Computed values

A neutral C-site vacancy in TiV$_{2}$C$_{2}$ [#166] (carbon chemical potential at its upper limit) was studied in r2SCAN meta-GGA, where its defect formation enthalpy ΔH$_{f}$ equals 2.45 eV.

A neutral Sb-site vacancy in Bi$_{2}$Sb$_{2}$Se$_{3}$Te$_{3}$ [#12] (pure-element reservoirs, 30-atom supercell) was studied in rVV10 (remark: doubtful), where its defect formation enthalpy ΔH$_{f}$ equals 2.30 eV.

Within DFT (PBEsol), a neutral Sn-site vacancy (next to 6 Te) in Pb$_{4}$Sn$_{2}$S$_{3}$Te$_{3}$ [#156] (pure-element reservoirs, 48-atom supercell) (remark: doubtful) is found to have a defect formation enthalpy ΔH$_{f}$ of 1.08 eV.

A neutral Li interstitial in TaNbO5 [Pm] (28-atom cell, from the pure elements) was studied in revTPSS (remark: doubtful: it includes the strain energy of another functional's geometry), where its defect formation enthalpy ΔH$_{f}$ equals -1.73 eV.

A neutral Co-site vacancy in Ho$_{6}$CoTe$_{2}$ [#189] (cobalt chemical potential at its upper limit) was studied in r2SCAN+rVV10, where its defect formation enthalpy ΔH$_{f}$ equals 0.98 eV.

Within r2SCAN meta-GGA, a neutral Rh-site vacancy in Rh$_{2}$Al$_{9}$ [#14] (rhodium chemical potential at its upper limit) is found to have a defect formation enthalpy ΔH$_{f}$ of 3.95 eV.

Within PET-OMat-S (machine-learned potential), a neutral Fe-site vacancy in UFeSi [#62] (pure-element reservoirs, 24-atom supercell) is found to have a defect formation enthalpy ΔH$_{f}$ of 1.62 eV.

Within r2SCAN+SOC, neutral interstitial La in La$_{2}$Rh$_{2}$Au [#127] (pure-element reservoirs, 30-atom supercell) (remark: doubtful: it includes the strain energy of another functional's geometry) is found to have a defect formation enthalpy ΔH$_{f}$ of 1.91 eV.

Within r2SCAN+D3(BJ)-ATM, a neutral Sr vacancy in SrInGeH [P3m1] (36-atom cell, from the pure elements) (remark: doubtful: it includes the strain energy of another functional's geometry) is found to have a defect formation enthalpy ΔH$_{f}$ of 4.19 eV.

A neutral Ti-site vacancy in Zr$_{2}$TiSiO$_{8}$ [#35] (pure-element reservoirs, 48-atom supercell) was studied in r2SCAN+D3(BJ), where its defect formation enthalpy ΔH$_{f}$ equals 15.28 eV.

A neutral Hg-site vacancy (site 1 of 2) in Cd$_{2}$HgSeTe$_{2}$ [#156] (pure-element reservoirs, 36-atom supercell) was studied in r2SCAN+D3(BJ) (remark: doubtful: it includes the strain energy of another functional's geometry), where its defect formation enthalpy ΔH$_{f}$ equals 1.87 eV.

A neutral O-site vacancy in RuO$_{2}$ [#205] (oxygen chemical potential at its upper limit) was studied in r2SCAN meta-GGA, where its defect formation enthalpy ΔH$_{f}$ equals 3.77 eV.

A neutral Pu-site vacancy in PuNTe [#129] (pure-element reservoirs, 24-atom supercell) was studied in SOGGA11 (remark: doubtful: it includes the strain energy of another functional's geometry), where its defect formation enthalpy ΔH$_{f}$ equals 7.10 eV.

Within r2SCAN meta-GGA, a neutral Ge-on-Nb antisite defect (site 2 of 4) in Ti$_{2}$Nb$_{8}$Ge$_{3}$Si$_{3}$ [#1] (pure-element reservoirs, 32-atom supercell) is found to have a defect formation enthalpy ΔH$_{f}$ of 2.12 eV.

Within PET-OMat-S (machine-learned potential), a neutral Al-site vacancy in Ti$_{2}$Co$_{2}$Ni$_{2}$GaAl [#115] (pure-element reservoirs, 32-atom supercell) is found to have a defect formation enthalpy ΔH$_{f}$ of 3.19 eV.

A neutral Ni-site vacancy in Ti$_{6}$Ni$_{17}$Ge$_{4}$Si$_{3}$ [#139] (nickel chemical potential at its upper limit) was studied in r2SCAN meta-GGA, where its defect formation enthalpy ΔH$_{f}$ equals 0.70 eV.

A neutral Al-on-Y antisite defect in Y$_{2}$Cu$_{3}$Zn$_{4}$Al [#115] (pure-element reservoirs, 40-atom supercell) was studied in SOGGA (remark: doubtful: it includes the strain energy of another functional's geometry), where its defect formation enthalpy ΔH$_{f}$ equals 2.42 eV.

Within r2SCAN+rVV10, a neutral La-site vacancy in La$_{2}$BiN [#129] (lattice site 2a (0.75 0.25 0), μ_La at the La-rich limit) is found to have a defect formation enthalpy ΔH$_{f}$ of 4.25 eV.

Within r2SCAN meta-GGA, a neutral Te-on-Se antisite (site 2 of 3) in Ge8SSe3Te4 [Pm] (32-atom cell, from the pure elements) (remark: doubtful: it includes the strain energy of another functional's geometry) is found to have a defect formation enthalpy ΔH$_{f}$ of 0.39 eV.

Within HSE06+D3, a neutral S-site vacancy in MoS$_{2}$ [#194] (sulfur chemical potential at its upper limit) is found to have a defect formation enthalpy ΔH$_{f}$ of 3.35 eV.

A neutral Fe-site vacancy in stannite-type Cu$_{2}$FeGeS$_{4}$ (iron chemical potential at its upper limit) was studied in r2SCAN meta-GGA, where its defect formation enthalpy ΔH$_{f}$ equals 1.44 eV.

Within r2SCAN+rVV10, a neutral Pt-site vacancy in 1T-PtS$_{2}$ (platinum chemical potential at its upper limit) is found to have a defect formation enthalpy ΔH$_{f}$ of 4.44 eV.

Within r2SCAN+D3(BJ), a neutral Cu-on-Pd antisite in ZrTiPd2Cu2Al2 [P-4m2] (32-atom cell, from the pure elements) (remark: doubtful: it includes the strain energy of another functional's geometry) is found to have a defect formation enthalpy ΔH$_{f}$ of 0.97 eV.

Within r2SCAN meta-GGA, a neutral Ca-site vacancy in CaPdF$_{6}$ [#148] (calcium chemical potential at its upper limit) is found to have a defect formation enthalpy ΔH$_{f}$ of 13.90 eV.

Within HSE06 hybrid DFT, a neutral O-site vacancy (next to 3 Si) in GeSiO$_{4}$ [#47] (pure-element reservoirs, 48-atom supercell) (remark: doubtful: it includes the strain energy of another functional's geometry) is found to have a defect formation enthalpy ΔH$_{f}$ of 6.70 eV.

A neutral Mg vacancy in MgCd7Te8 [F-43m] (Mg-rich) was studied in r2SCAN+rVV10, where its defect formation enthalpy ΔH$_{f}$ equals 3.88 eV.

Within r2SCAN+U, a neutral Ti-site vacancy in Ba$_{2}$LaTi$_{3}$O$_{9}$ [#65] (4j site at (0, 0.17, 0.5), Ti-rich conditions) is found to have a defect formation enthalpy ΔH$_{f}$ of 3.38 eV.

A neutral Fe-site vacancy in L12 Fe$_{3}$Ga [#221] (iron chemical potential at its upper limit) was studied in r2SCAN meta-GGA, where its defect formation enthalpy ΔH$_{f}$ equals 1.70 eV.

Within r2SCAN+rVV10, a neutral Pb-site vacancy (site 2 of 4) in Pb$_{4}$S$_{3}$Se [#65] (pure-element reservoirs, 32-atom supercell) (remark: doubtful: it includes the strain energy of another functional's geometry) is found to have a defect formation enthalpy ΔH$_{f}$ of 2.86 eV.

A neutral O-site vacancy in PbTi$_{2}$O$_{6}$ [#12] (oxygen chemical potential at its upper limit) was studied in r2SCAN+U, where its defect formation enthalpy ΔH$_{f}$ equals 1.50 eV.

Within DFT (PBEsol), a neutral Pt vacancy (site 3 of 4) in Ta2Pt9Ag [P4/mmm] (24-atom cell, from the pure elements) is found to have a defect formation enthalpy ΔH$_{f}$ of 2.14 eV.

Neutral interstitial S in Rb$_{2}$Pt$_{3}$S$_{4}$ [#69] (pure-element reservoirs, 36-atom supercell) was studied in MACE-MPA-0 (machine-learned potential) (remark: doubtful: it relaxed to a cell whose proportions differ from the given one's by over 8%), where its defect formation enthalpy ΔH$_{f}$ equals 0.41 eV.